orthorhombic EuAl2Se4 in Cccm | r2SCAN (remark: the magnetic order is undecided) | net magnetic moment μ 1.00 Bohr magnetons per atom
Sc3In2Ga in P4/mmm | r2SCAN | net magnetic moment μ 0.00 Bohr magnetons per atom
hexagonal Zr3SnN2 in P63/mmc | r2SCAN | net magnetic moment μ 0.00 Bohr magnetons per atom
Bi2Sb2Te3 in R-3m | r2SCAN+rVV10 | net magnetic moment μ 0.00 Bohr magnetons per atom
triclinic SrO2 in P1 | r2SCAN | net magnetic moment μ 0.00 Bohr magnetons per atom
monoclinic Rb3PaPu2S6 in C2/m | r2SCAN+rVV10 | net magnetic moment μ 1.00 Bohr magnetons per atom
cubic InTaO3 in Fd-3m | r2SCAN | net magnetic moment μ 0.00 Bohr magnetons per atom
cubic Sr2Al3O6 in I-43m | HSE06 | net magnetic moment μ 0.00 Bohr magnetons per atom
monoclinic Ba7Sr4Ca in C2/m | r2SCAN | net magnetic moment μ 0.00 Bohr magnetons per atom
hexagonal Ba2CrRuO6 in P63mc | r2SCAN | net magnetic moment μ 0.00 Bohr magnetons per atom
tetragonal TlIn7P8S32 in P-4 | HSE06+D3 | net magnetic moment μ 0.00 Bohr magnetons per atom
tetragonal Cu4Zn3Ga in P4/mmm | r2SCAN | net magnetic moment μ 0.00 Bohr magnetons per atom